DFT results

When As1 Gd1 Pt1 (No. 194) is calculated with r2SCAN, the magnetic moment is 7.09 μB/formula unit.
When Rb2Mn2O3(SeO4)2 (R3) is calculated with r2SCAN+U, the total magnetic moment is 0.00 μB/formula unit.
When La8CoRh2Pt (P2/m) is calculated with r2SCAN, the net magnetic moment is 0.11 μB/formula unit.
When nickel monoboride (NiB) (No. 139) is calculated with r2SCAN, the total magnetic moment is 0.00 μB/formula unit.
When As3 Cs1 Pa2 (No. 164) is calculated with PBE, the total magnetic moment is 0.00 μB per formula unit.
We ran B3LYP on Cr1 In8 O28 Si7 (No. 8) (remark: the magnetic order is undecided) and found that its total magnetic moment per formula unit is 2.00 μB.
We ran r2SCAN on Be2 Cu2 Ni1 (No. 139) and found that its net magnetic moment is 0.00 μB per formula unit.
We ran PBEsol on Co2 Cu2 La1 Ni1 (No. 66) (remark: another spin order may be lower) and found that its magnetic moment is 2.16 μB per formula unit.
We ran r2SCAN on Ca1 Cu3 O13 P3 (No. 11) and found that its magnetic moment is 0.00 μB/formula unit.
We ran PBE on Ru2OsRh2Ir3 (Cmmm) and found that its total spin moment is 0.00 μB per formula unit.
When Cd1 Li6 Te4 (No. 227) is calculated with r2SCAN+rVV10, the total magnetic moment per formula unit is 0.00 μB.
When Pt4Ni (I4/m) is calculated with r2SCAN, the total spin moment per formula unit is 2.56 μB.
We ran HSE06 on Br1 Eu2 H3 (No. 164) and found that its net magnetic moment per f.u. is 14.00 Bohr magnetons.
We ran r2SCAN on B4 Ti1 (No. 191) and found that its net magnetic moment is 0.00 μB/formula unit.
When Ce6MgS12 (R-3) is calculated with r2SCAN+rVV10 (remark: the magnetic order is undecided), the magnetic moment is 0.00 μB/formula unit.
We ran r2SCAN on cubic antiperovskite Ca3GeO and found that its total magnetic moment is 0.00 μB/formula unit.